| Formula | Space group | Functional | Volume [Å3/atom] |
|---|---|---|---|
| Pd$_{2}$Nb | Immm | LDA | 14.9 |
| Rh$_{7}$Sc$_{4}$Si$_{6}$ | Im$\bar{3}$m | GGA-PBE | 15.3 |